Simulation summary

We ran r2SCAN on YbCuW2O8 (space group P2/c) and found that its states at Fermi level with spin-orbit coupling is 0.55 per eV per atom.
When Sc3SnN (space group Cmmm) is calculated with r2SCAN, the reflectance (450 nm) is 38 %, the reflectance (550 nm) is 45 %, the reflectance (633 nm) is 44 % and the reflectance (650 nm) is 43 %.
We ran r2SCAN with HSE06 band edges on N at the O position in Ba3(BO3)P (space group P6_3/mmc, No. 194) (remark: further charges may be stable) and found that its transition level below conduction band (0/-1) is 1.66 eV.
We ran r2SCAN+rVV10 on RbGd2CuTe4(130) (space group Cmcm, No. 63) and found that its surface energy is 0.45 J/m2.
When KAgZn2F6 (space group P4/mmm) is calculated with HSE06+BSE, the binding energy of the lowest direct exciton is 2.464 eV.
When NiHfAsO6 (space group P4_2nm, No. 102) is calculated with r2SCAN+U, the Curie Weiss temperature is 53 K.
When LuOsB4 (space group Pbam, No. 55) is calculated with r2SCAN, the plasma frequency is 3.03 eV, the rms Fermi velocity is 4.96 ×10⁵ m/s, the resistivity times mean free path is 28.5 ×10⁻¹⁶ Ω m², the lowest plasma frequency is 2.76 eV, the highest plasma frequency is 3.19 eV and the resistivity times mean free path along best axis is 25.3 ×10⁻¹⁶ Ω m².
We ran r2SCAN on HfOs on AlP(001) and found that its interface energy is 1.38 J/m².
When NaPuO3 (space group Pnma, No. 62) is calculated with r2SCAN, the energy above hull is 66 meV/atom, the cohesive energy is 5.30 eV/atom, the density is 7.63 g/cm³ and the formation energy with spin-orbit coupling is -2.805 eV/atom.
We ran r2SCAN on Pd9ZnAl2 (space group P4/mmm, No. 123) and found that its field gradient Vzz (Zn) is 0.45 ×10²¹ V/m², its field gradient's asymmetry (Zn) is 0.00, its quadrupole coupling size (Zn) is 1.34 MHz, its highest NQR line (Zn) is 0.402 MHz, its field gradient Vzz (Al) is -0.12 ×10²¹ V/m² and its field gradient's asymmetry (Al) is 0.00.
When Pb3Mg2Se5 (space group R-3m, No. 166) is calculated with mBEEF, the theoretical band gap is 0.70 eV.
When aragonite (CaCO3) is calculated with an estimate of Ce³⁺'s light (r2SCAN+U ΔSCF and a learned potential's force constants, scaled to measurement), the estimated energy of Ce³⁺'s 5d-4f emission is 3.36 eV.
We ran r2SCAN on the (0001) surface of In2Ti5N3 (space group R-3m) (ending in Ti over N and, on the other side, ending in In over Ti and N) and found that its mean surface energy is 1.92 J/m² and its mean tensile surface stress averaged over directions is 1.2 N/m.
We ran r2SCAN+rVV10 on amorphous Al48Hf42Si5Zr5 oxynitride with 33% N (remark: a learned potential made the glass) and found that its electronic dielectric constant is 4.26 and its static dielectric constant is 14.8.
We ran r2SCAN+U+rVV10 on Fe2VBr8 (space group C2/m) and found that its distance to the next valence band of its spin is 0.21 eV.
When ZnGa2SnP4 (space group I-4, No. 82) is calculated with r2SCAN, the net moment is 0.00 μB/atom.